ordered Ga0.5Al0.5N in P3m1, Mg dopant on an Al site; r2SCAN with HSE06 band edges (remark: further charges may be stable); (0/−) CTL above the VBM 0.65 eV; (0/−) CTL below the CBM 3.56 eV
SnAsSe3, sheet, two layers, turned 180°, Se over Se; HSE06+D3(BJ); mean density of states in a window of roughly ±0.2 eV centred on EF 0.372 states/eV per atom
ZnSiO3 (110) (C2/c)/MoO3 (100) (Pnma) interface; r2SCAN+rVV10; work of separation 0.282 J/m²; minimum interfacial distance 2.16 angstrom; interface dipole (ID) 0.751 eV
ordered CuIn0.5Al0.5Te2 in I-42m, In-on-Cu antisite defect; r2SCAN+rVV10 with HSE06 band edges (remark: further charges may be stable); number of unpaired electrons per defect of charge +2 0.00; number of unpaired electrons per defect of charge +1 1
AgTlSbBr6 in P-31c; r2SCAN+rVV10; unscreened Drude plasma energy 1.44 eV; unscreened plasma energy (minimum over polarisation directions) 1.24 eV; lowest-energy plasmon 1.05 eV; width of the transparent region above the plasmon frequency 1.08 eV; solar absorptance αs (opaque) 80 %; VLT (10 nm film) 83 %
MgPd4Ga2Al in R-3m; r2SCAN; plasma frequency 6.84 eV; root-mean-square Fermi velocity 9.19 ×10⁵ m/s; bulk resistivity × electron mean free path 10.3 ×10⁻¹⁶ Ω m²; lowest plasma frequency ωp 5.73 eV; ωp,max 7.33 eV; resistivity × MFP along the best axis 9.14 ×10⁻¹⁶ Ω m²
RbPaTe2Cl in P21/m; r2SCAN+rVV10; average Bader charge of Rb 0.83 e; average Bader charge of Pa 2.03 e; average Bader charge of Te -1.07 e; average Bader charge of Cl -0.72 e
c-In2O3, pair made of an O vacancy defect and a C dopant on an O site; PBE0 (remark: C_O–v_O(+8) may not be converged; the host may rearrange around C_O–v_O(+8)); metastable (8+/7+) CTL above the VBM 1.20 eV